Calculated properties

Compound & Space group & Case & Theory & Result \\
\hline
YGe$_{3}$ & Cmcm, orthorhombic & neutral missing Y atom, in the yttrium-rich limit & DFT (r2SCAN) & defect formation energy without geometry optimisation 4.51 eV \\
ordered In$_{0.75}$Ga$_{0.25}$Sb & P$\bar{4}$3m, cubic & neutral missing In atom, in the indium-rich limit & r2SCAN+rVV10 & defect formation energy without geometry optimisation 3.08 eV \\
2H-WS$_{2}$ & - & neutral missing S atom, in the sulfur-rich limit & r2SCAN+rVV10 & defect formation energy without geometry optimisation 3.48 eV; change in net magnetic moment 0.0 Bohr magnetons \\
VAs$_{2}$ & C2/m, monoclinic & neutral missing vanadium atom, in the vanadium-rich limit & DFT (r2SCAN) & defect formation energy without geometry optimisation 3.89 eV; change in net magnetic moment 0.0 Bohr magnetons \\